DFT results

We ran r²SCAN on orthorhombic Ga5P2As3 (No. 44) and found that its volume of the unit cell is 433.9 Å³, its number of formula units Z is 2 and its volume per atom is 21.70 Å³.
When tetragonal Ti4CoAg (No. 123) is calculated with PBEsol, the volume of the unit cell is 91.16 Å³ and the number of atoms in the cell is 6.